First-principles data

compound  space group  method  smallest first-neighbour distance of silver [Å]  largest Ag–ligand distance in the first coordination shell [Å]
MgAg2Al2  C2/m  r²SCAN  2.654  3.038